First-principles data

Experiment gives AgBr (Fm-3m) a Debye temperature of 137 K (NaCl type, from elastic constants). Calculations on rock-salt silver bromide with DFT-r2SCAN yield a Θ$_D$ of 144 K.